Computed values

Experimentally, Li2O (Fm-3m) has a cohesive energy of 4.01 eV per atom (heats of formation) and a density of 2013 kg/m³ (298 K).
Q: What does r2SCAN give for Li2O in Fm-3m?
A: The energy above hull is 0.0 meV/atom, the cohesive energy is 3.98 eV/atom and the density is 2.08 g/cm³.

Task: estimate the r2SCAN result for tetragonal Zn4SrSi3 in P4/mmm.
Answer: electrons per atom (filled shells, Zn 3d) 10, band centre from the Fermi level (filled shells, Zn 3d) -7.87 eV, electrons per atom (filled shells, Si 3p) 3.9 and band centre from the Fermi level (filled shells, Si 3p) -3.39 eV

Task: estimate the r2SCAN result for the (001) monoclinic V3Ti2C4 surface in C2/m.
Answer: work function 3.07 eV

Task: estimate the r2SCAN result for monoclinic NbScCa2O6 in P2_1/c (at 300 K).
Answer: frequency below which heat is carried in 100 nm grains (50%) 98 cm-1 and frequency below which heat is carried in 100 nm grains (90%) 293 cm-1

Q: What does r2SCAN give for rhombohedral NaMgInS3O12 in R3c?
A: The electrons per atom (filled shells, O 2p) is 4.9 and the band centre from the valence band top (filled shells, O 2p) is -2.90 eV.

Q: What does r2SCAN with HSE06 band edges give for Nb on Ti's site in TiSn9O20 in C2/m (remark: further charges may be stable; Its formation energy is below zero at every Fermi level, so either the crystal takes up this defect in bulk, or a competing phase that would limit it isn't listed)?
A: The zero phonon line (hole capture at charge 0) is 2.64 eV, the relaxation energy (hole capture at charge 0) is 0.74 eV, the mean phonon energy (hole capture at charge 0) is 79 meV, the lower bound on the Huang Rhys factor (hole capture at charge 0) is 9.3 and the emission peak if radiative (hole capture at charge 0) is 1.90 eV.

Task: estimate the r2SCAN result for Mg4Al5 in P63/mmc.
Answer: volume 20.8 Å³/atom

Task: estimate the r2SCAN result for La at infinite dilution in FeB-type TiSi (remark: it replaces Ti).
Answer: heat of solution at saturation 3.38 eV and change of volume 21.8 Å³ per solute atom